First-principles data

rhombohedral La₂NiGa (space group R3m) was studied in SCAN+rVV10, where its unit cell volume (hexagonal axes) equals 282.9 Å³, its number of atoms in the cell equals 12 and its volume per atom equals 23.58 Å³.
Within r2SCAN+rVV10, trigonal Mg₃Rh₂Sb₄ (space group P3̄m1) is found to have a unit cell volume of 395.8 Å³, a number of formula units Z of 2 and a volume per atom of 21.99 Å³.
Within MACE-MPA-0 (machine-learned potential), orthorhombic SrPb (space group Cmcm) is found to have a unit cell volume (Z = 4) of 297.6 Å³ and a volume per atom of 37.20 Å³.
Cu3GaTiSe4 (space group P-43m) was studied in HSE, where its unit cell volume (9 atoms) equals 212.6 Å³ and its volume per atom equals 23.62 Å³.
beta-platinum dioxide (space group Pnnm) was studied in r²SCAN, where its unit cell volume equals 64.77 Å³ and its number of formula units Z equals 2.
Within r²SCAN, monoclinic LaCu₂InO₅ (space group P2₁/m) is found to have a unit cell volume of 225.9 Å³ and a number of atoms in the cell of 18.
tetragonal Cu₂Be₃O₅ (space group I4̄m2) was studied in r2SCAN+U, where its unit cell volume (Z = 2) equals 166.4 Å³ and its volume per atom equals 8.320 Å³.
CrIr2Zn (space group P63/mmc) was studied in r²SCAN, where its unit cell volume (8 atoms) equals 109.6 Å³.
Within GGA-PBEsol, orthorhombic AlPt₂In (space group Pmm2) is found to have a unit cell volume of 72.65 Å³ and a number of formula units Z of 1.
SnHfSSe3 (space group Pm) was studied in r2SCAN+D3(BJ), where its unit cell volume (6 atoms) equals 151.6 Å³.
Within PBE+D3, cubic Ru₂VSi (space group Fm3̄m) is found to have a unit cell volume (Z = 4) of 202.6 Å³.
Na2Pt4SeS5 (space group Cm) was studied in GGA-PBEsol, where its unit cell volume (24 atoms) equals 495.8 Å³.
Within r2SCAN+U+rVV10, rhombohedral AlMoCl₆ (space group R3̄) is found to have a unit cell volume (hexagonal axes) of 1106 Å³ and a number of formula units Z of 6.
Within r2SCAN+rVV10, rhombohedral Sc₃InS₆ (space group R3) is found to have a unit cell volume (hexagonal axes, Z = 3) of 637.8 Å³.
WRu6Al5 (space group Cmmm) was studied in GGA-PBEsol, where its unit cell volume (24 atoms) equals 322.3 Å³.
tetragonal aluminum sulfide (Al₂S₃) (space group I4₁md) was studied in mBEEF, where its unit cell volume (Z = 4) equals 483.8 Å³ and its volume per atom equals 24.19 Å³.
Within GGA-PBEsol, AgNiAl3 (space group P3m1) is found to have a unit cell volume (5 atoms) of 76.72 Å³ and a volume per atom of 15.34 Å³.
Within OFR2, orthorhombic FeCoB₂ (space group Imm2) is found to have a unit cell volume (Z = 2) of 66.82 Å³ and a volume per atom of 8.353 Å³.
RbMnZrF7 (space group Cmcm) was studied in PBE+U, where its unit cell volume equals 634.0 Å³ and its number of atoms in the cell equals 40.
ZnCu2SiTe3S (space group Pc) was studied in MACE-MPA-0 (machine-learned potential), where its unit cell volume equals 403.2 Å³ and its number of formula units Z equals 2.
monoclinic CsNaZnS₂ (space group C2/c) was studied in r²SCAN, where its unit cell volume (Z = 4) equals 524.8 Å³.
orthorhombic Cr₂Pt₂AgAu₃ (space group Fmmm) was studied in r2SCAN+rVV10, where its unit cell volume equals 509.2 Å³ and its number of formula units Z equals 4.
rhombohedral NbTi₃C₄ (space group R3̄m) was studied in MACE-MPA-0 (machine-learned potential), where its unit cell volume (hexagonal axes) equals 251.5 Å³ and its number of atoms in the cell equals 24.
Within rev-vdW-DF2, full-Heusler Pd₂MnSn is found to have a unit cell volume (16 atoms) of 259.2 Å³ and a volume per atom of 16.20 Å³.
cubic ZrCoNiIn (space group F4̄3m) was studied in SevenNet-l3i5 (machine-learned potential), where its unit cell volume equals 253.3 Å³ and its number of atoms in the cell equals 16.
Within MACE-MPA-0+D3(BJ) (machine-learned potential), orthorhombic Ag₂Bi₂SO₃ (space group Imm2) is found to have a unit cell volume of 290.2 Å³ and a number of formula units Z of 2.
Within GGA-PBEsol, tetragonal Ru₂ZnSi (space group P4/mmm) is found to have a unit cell volume (4 atoms) of 51.05 Å³.
Within r2SCAN+rVV10, monoclinic zinc oxalate (ZnC₂O₄) (space group P2₁/c) is found to have a unit cell volume of 140.7 Å³ and a number of formula units Z of 2.
tetragonal CoAlB (space group P4/nmm) was studied in r²SCAN, where its unit cell volume (6 atoms) equals 60.84 Å³ and its volume per atom equals 10.14 Å³.
monoclinic Cs₃CoO₃I (space group P2₁) was studied in r2SCAN+U+rVV10, where its unit cell volume (Z = 2) equals 527.2 Å³ and its volume per atom equals 32.95 Å³.
rhombohedral Zr₃TaC₂N₂ (space group R3̄m) was studied in PET-OMat-S (machine-learned potential), where its unit cell volume (hexagonal axes, 24 atoms) equals 290.5 Å³.
Au2InSb (space group P-1) was studied in GGA-PBEsol, where its unit cell volume (Z = 4) equals 342.3 Å³.